[B1WC] BeF2 in I-42d: theoretical band gap = 10.34 eV
[GW (G0W0@r2SCAN)] GeSi3O8 in Cmmm: theoretical band gap = 7.20 eV
[HSE06] SnSe3 in P21/m, (100) slab, thickness t = 5.6 Å: theoretical band gap = 0.87 eV
[HSE06@PBE] SnGeSe2 in Pm, -0.75% uniaxial strain along [010]: theoretical band gap = 1.01 eV
[HSE06] Sc4GeSeS2 in P2/m: theoretical band gap = 0.00 eV
[HISS] Y2ZnIn in P4/mmm, uniaxial [001] strain of +2.4%, laterally clamped: theoretical band gap = 0.00 eV
[HSE06] CsCu2AtCl2 in P21/m: theoretical band gap = 3.03 eV
[RS-DDH] C13H10N4Te5 in C2: theoretical band gap = 2.51 eV
[r²SCAN] CaZnAl2 in Cmcm: theoretical band gap = 0.00 eV
[HSE06] CoSb2O3I2 in P-1: theoretical band gap = 3.02 eV
[HSE06] Mg3Cd(O2)F6 in R-3: theoretical band gap = 4.97 eV
[HSE06] AgSnGaF6 in P312, 20 GPa: theoretical band gap = 2.89 eV